Calculated properties

r2SCAN+rVV10 gives magnesium tin selenide (Mg30SnSe32) (#221) a total magnetic moment of 0.00 μB/formula unit.
r²SCAN gives intermetallic VCrFe6 (#200) a total magnetic moment of 11.14 μB/formula unit.
r2SCAN+rVV10 predicts that intermetallic Na3AlBi2 (#72) has a total magnetic moment of 0.00 μB/formula unit.
r²SCAN predicts that Re3CO (#164) has a total magnetic moment of 0.00 μB/formula unit.
r²SCAN gives strontium calcium oxide (Sr2Ca3O5) (#71) a total magnetic moment of 0.00 μB/formula unit.
r²SCAN predicts that intermetallic Sc5Rh2Ga5 (#71) has a total magnetic moment of 0.00 μB/formula unit.
r²SCAN gives intermetallic FeCo7 (#225) a total magnetic moment of 15.49 μB/formula unit.
r²SCAN gives RuNbO4 (Cmmm) a total magnetic moment of 1.24 μB/formula unit.
r2SCAN+U gives NaGe2VO6 (#15) a total magnetic moment of 0.00 μB/formula unit.
PBE gives HP-SnPdLa a total magnetic moment of 0.00 μB/formula unit.
HSE06 predicts that NiMnAu4Ge2S8 (#38) (remark: another spin order may be lower) has a total magnetic moment of 6.22 μB/formula unit.
r²SCAN predicts that vanadium copper silicide (VCuSi) (#51) has a total magnetic moment of 0.00 μB/formula unit.
r²SCAN predicts that AuAlSiTe4 (C2) has a total magnetic moment of 0.00 μB/formula unit.
r²SCAN predicts that hafnium antimonide (HfSb) (#198) has a total magnetic moment of 0.00 μB/formula unit.
r²SCAN gives scandium iridium silicide (Sc3IrSi3) (#62) a total magnetic moment of 0.00 μB/formula unit.
sX-LDA predicts that GeTiSe3 (#148) (remark: doubtful: a missing or small moment may come from starting with too little spin, or none) has a total magnetic moment of 0.01 μB/formula unit.